DFT results

[DFT-r2SCAN] MgIrCuZn (Pmmm, no. 47): product of resistivity and electron mean free path along the least favourable axis = 15.0 ×10⁻¹⁶ Ω m²
[DFT-HSE06] SmFeGe2O7 (P21/c) (remark: 4f levels left out): computed Eg^dir = 4.04 eV
[r2SCAN shifted to the HSE06 gap] brannerite-type CuV₂O₆ (C2/m, no. 12): photon energy at which the direct absorption coefficient reaches 1 μm⁻¹ = 3.49 eV, computed absorption onset relative to the band gap = 0.17 eV, photon energy at which the direct absorption coefficient reaches 10 μm⁻¹ = 3.86 eV, α_dir(589 nm) = 0.00 per μm, ideal PCE at 0.5 μm absorber thickness (direct transitions only) = 1.3 %
[DFT-r2SCAN] Ti₁₅Sn₄WO₄₀(010) (P1, no. 1): E_surf = 1.20 J/m^2